formula, method, remark, result
"Al0.875In0.125As/Al0.5In0.5P, (110) orientation, at the in-plane lattice constant of GaAs", HSE06 + SOC, -, electron barrier from the first layer into the second 0.000240 eV; hole barrier from the first layer into the second 0.354 eV; calculated first layer's gap 1.81 eV; calculated second layer's gap 2.17 eV
Zn0.5Mg0.5S0.0625Se0.9375/Cd0.3125Mg0.6875S on Cd0.3125Mg0.6875S(001), HSE06 + SOC, -, electron barrier from the first layer into the second -0.177 eV; hole barrier from the first layer into the second 0.807 eV; calculated first layer's gap 2.901 eV; calculated second layer's gap 3.532 eV
"β-In0.5Al1.5O3/β-Ga1.75In0.25O3, (010) orientation, at the in-plane lattice constant of β-Al0.25In0.25Ga1.5O3", a dielectric-dependent hybrid + SOC, -, electron barrier from the first layer into the second -1.050 eV; calculated first layer's gap 6.008 eV; calculated second layer's gap 4.789 eV
ZnS0.5625Te0.4375/Hg0.5625Zn0.4375Se on InP(001), HSE06 + SOC, -, electron barrier from the first layer into the second -1.463 eV; hole barrier from the first layer into the second 0.104 eV; calculated first layer's gap 2.049 eV; calculated second layer's gap 0.690 eV
"MgS/Zn0.9375Mg0.0625S0.75Te0.25, (001) orientation, at the in-plane lattice constant of ZnSe", HSE06 + SOC, -, electron barrier from the first layer into the second -0.479 eV; hole barrier from the first layer into the second -1.803 eV; calculated first layer's gap 4.539 eV; calculated second layer's gap 2.258 eV
MgS/ZnSe on ZnSe(001), HSE06 + SOC, -, electron barrier from the first layer into the second -0.574 eV; hole barrier from the first layer into the second -1.641 eV; calculated first layer's gap 4.539 eV; calculated second layer's gap 2.323 eV
"GaAs/Ga0.6875In0.3125As, (001) orientation, at the in-plane lattice constant of In0.15Ga0.85As", HSE06 + SOC, -, electron barrier from the first layer into the second -0.263 eV; hole barrier from the first layer into the second -0.0406 eV; calculated first layer's gap 1.14 eV; calculated second layer's gap 0.840 eV
Si0.78125Ge0.21875/Si0.40625Ge0.53125Sn0.0625 on Si0.5Ge0.5(001), HSE06 + SOC, -, electron barrier from the first layer into the second 0.298 eV; hole barrier from the first layer into the second -0.414 eV; calculated first layer's gap 0.870 eV; calculated second layer's gap 0.754 eV
"InSb0.875As0.125/Al0.1875In0.8125Sb, (001) orientation, at the in-plane lattice constant of Al0.1875In0.8125Sb", HSE06 + SOC, a layer has next to no gap, electron barrier from the first layer into the second 0.383 eV; hole barrier from the first layer into the second 0.053 eV; calculated first layer's gap -0.013 eV; calculated second layer's gap 0.423 eV
"Mg0.9375Zn0.0625S/Zn0.875Cd0.125S0.3125Se0.6875, (001) orientation, at the in-plane lattice constant of ZnSe", HSE06 + SOC, -, electron barrier from the first layer into the second -0.626 eV; hole barrier from the first layer into the second -1.430 eV; calculated first layer's gap 4.385 eV; calculated second layer's gap 2.329 eV
"AlAs/GaSb0.1875As0.8125, (001) orientation, at the in-plane lattice constant of GaSb0.1875As0.8125", HSE06 + SOC, -, electron barrier from the first layer into the second -0.184 eV; hole barrier from the first layer into the second -0.766 eV; calculated first layer's gap 1.885 eV; calculated second layer's gap 0.935 eV
"Si0.53125Ge0.40625Sn0.0625/Si, (110) orientation, at the in-plane lattice constant of Si", HSE06 + SOC, -, electron barrier from the first layer into the second 0.0587 eV; hole barrier from the first layer into the second 0.652 eV; calculated first layer's gap 0.412 eV; calculated second layer's gap 1.12 eV
"β-Ga1.5Al0.5O3/β-In0.5Al1.5O3, (−201) orientation, at the in-plane lattice constant of β-Ga2O3", a dielectric-dependent hybrid + SOC, -, electron barrier from the first layer into the second 0.632 eV; calculated first layer's gap 5.409 eV; calculated second layer's gap 6.107 eV
"Y0.5La0.5ScO3/BaTi0.75Sn0.25O3, (001) orientation, at the in-plane lattice constant of BaTi0.75Sn0.25O3", a dielectric-dependent hybrid + SOC, this method failed a lab check: barrier for electrons, electron barrier from the first layer into the second -2.644 eV
"AlSb0.1875As0.8125/In0.1875Al0.8125As0.75Sb0.25, (001) orientation, at the in-plane lattice constant of InP", HSE06 + SOC, -, electron barrier from the first layer into the second 0.244 eV; hole barrier from the first layer into the second -0.104 eV; calculated first layer's gap 1.491 eV; calculated second layer's gap 1.631 eV
"Al0.0625In0.9375P/Al0.4375In0.5625As, (001) orientation, at the in-plane lattice constant of InP", HSE06 + SOC, -, electron barrier from the first layer into the second 0.058 eV; hole barrier from the first layer into the second -0.248 eV; calculated first layer's gap 1.483 eV; calculated second layer's gap 1.293 eV
"GaP0.75As0.25/GaP, (001) orientation, at the in-plane lattice constant of GaP0.75As0.25", HSE06 + SOC, -, electron barrier from the first layer into the second -0.133 eV; hole barrier from the first layer into the second 0.119 eV; calculated first layer's gap 2.089 eV; calculated second layer's gap 2.075 eV
"Ge/Ge0.6875Si0.3125, (001) orientation, at the in-plane lattice constant of Si0.125Ge0.875", HSE06 + SOC, -, electron barrier from the first layer into the second -0.127 eV; hole barrier from the first layer into the second 0.248 eV; calculated first layer's gap 0.707 eV; calculated second layer's gap 0.827 eV
"GaP0.75As0.25/Ge0.875Si0.125, (110) orientation, at the in-plane lattice constant of GaP0.75As0.25", HSE06 + SOC, this method failed a lab check: barrier for electrons, electron barrier from the first layer into the second -0.519 eV
"InAs/Ga0.375Al0.625Sb, (001) orientation, at the in-plane lattice constant of GaSb", HSE06 + SOC, -, electron barrier from the first layer into the second 1.390 eV; hole barrier from the first layer into the second -0.351 eV; calculated first layer's gap 0.263 eV; calculated second layer's gap 1.302 eV
InAs0.0625P0.9375/GaP0.25Sb0.75 on InP(001), HSE06 + SOC, -, electron barrier from the first layer into the second 0.461 eV; hole barrier from the first layer into the second -0.913 eV; calculated first layer's gap 1.309 eV; calculated second layer's gap 0.858 eV
PbZr0.75Sn0.25O3/LaIn0.25Lu0.75O3 on PbZr0.75Sn0.25O3(001), a dielectric-dependent hybrid + SOC, this method failed a lab check: barrier for electrons, electron barrier from the first layer into the second 2.090 eV
"Cd0.3125Zn0.6875Se/Zn0.875Mg0.125S0.3125Se0.6875, (001) orientation, at the in-plane lattice constant of Zn0.875Cd0.125Se", HSE06 + SOC, -, electron barrier from the first layer into the second 0.367 eV; hole barrier from the first layer into the second 0.255 eV; calculated first layer's gap 1.90 eV; calculated second layer's gap 2.52 eV
"GaSb0.8125As0.1875/GaSb0.3125As0.6875, (001) orientation, at the in-plane lattice constant of InP", HSE06 + SOC, -, electron barrier from the first layer into the second -0.339 eV; hole barrier from the first layer into the second 0.337 eV; calculated first layer's gap 0.630 eV; calculated second layer's gap 0.628 eV
AlAs0.8125Sb0.1875/Zn0.5Cd0.5S0.9375Se0.0625 on Ge(110), HSE06 + SOC, this method failed a lab check: barrier for electrons, electron barrier from the first layer into the second -0.406 eV
"In0.25Ga0.75As0.625Sb0.375/In0.25Ga0.75As0.4375Sb0.5625, (001) orientation, at the in-plane lattice constant of InAs0.5P0.5", HSE06 + SOC, -, electron barrier from the first layer into the second 0.124 eV; hole barrier from the first layer into the second -0.078 eV; calculated first layer's gap 0.380 eV; calculated second layer's gap 0.426 eV
"PbSn0.25Zr0.75O3/Sr0.5Ba0.5HfO3, (001) orientation, at the in-plane lattice constant of SrHf0.75Ti0.25O3", a dielectric-dependent hybrid + SOC, this method failed a lab check: barrier for electrons, electron barrier from the first layer into the second 1.81 eV
In0.4375Ga0.5625As0.9375Sb0.0625/Al0.9375Ga0.0625As0.5Sb0.5 on InP(001), HSE06 + SOC, -, electron barrier from the first layer into the second 0.920 eV; hole barrier from the first layer into the second 0.108 eV; calculated first layer's gap 0.539 eV; calculated second layer's gap 1.57 eV
Al0.5625Ga0.4375N/In0.1875Al0.8125N on In0.125Al0.875N(10−10), HSE06 + SOC, -, electron barrier from the first layer into the second -0.428 eV; calculated first layer's gap 4.440 eV; calculated second layer's gap 3.739 eV
"LaSc0.25Ga0.75O3/LaScO3, (001) orientation, at the in-plane lattice constant of K0.5Ag0.5TaO3", a dielectric-dependent hybrid + SOC, this method failed a lab check: barrier for electrons, electron barrier from the first layer into the second -0.153 eV
"MgS/Zn0.3125Hg0.6875S, (001) orientation, at the in-plane lattice constant of GaAs", HSE06 + SOC, -, electron barrier from the first layer into the second -2.083 eV; hole barrier from the first layer into the second -1.414 eV; calculated first layer's gap 4.534 eV; calculated second layer's gap 1.037 eV
Si0.53125Ge0.46875/Si0.125Ge0.875 on Ge(001), HSE06 + SOC, -, electron barrier from the first layer into the second 0.390 eV; hole barrier from the first layer into the second -0.224 eV; calculated first layer's gap 0.646 eV; calculated second layer's gap 0.811 eV